DFT results

We ran r²SCAN on Cu2Ga7Sr3 in R-3m and found that its nearest neighbours (Cu–Ga) is 2.52 Å, its nearest neighbours (Ga–Ga) is 2.76 Å, its nearest neighbours (Sr–Cu) is 3.27 Å and its nearest neighbours (Sr–Ga) is 3.32 Å.

When In3HfBr7 in Cm is calculated with r2SCAN+rVV10, the nearest neighbours (Hf–Br) is 2.60 Å and the nearest neighbours (In–Br) is 2.88 Å.